First-principles data

Calculations on Y₃Co₂Pd [P4/mmm, no. 123] with r2SCAN (remark: metallic, and in good metals electrons carry most of the heat) yield a Pugh's ratio B/G of 1.79, a longitudinal sound velocity of 4.63 km s⁻¹, a shear sound velocity of 2.62 km s⁻¹, an average acoustic velocity of 2.91 km s⁻¹, a θ_D of 319 K and a minimum lattice thermal conductivity of 0.74 W/m·K.
With r2SCAN, on the structure from HSEsol, we obtain for In₅As₃S₃ [Pmm2, no. 25] an electronic contribution to the dielectric constant (r2SCAN) of 7.92.